Computed values

Rh4Si5 (rhodium silicide) (#11), isolated Ta impurity by r2SCAN (remark: it replaces Rh; with a chemical potential of -1.63 eV for the replaced atom) => impurity solution energy relative to its pure element 0.12 eV
SrAu2Si2 (strontium gold silicide) (#139), isolated Co impurity by r2SCAN (remark: it replaces Au; with a chemical potential of -0.38 eV for the replaced atom) => impurity solution energy relative to its pure element 0.16 eV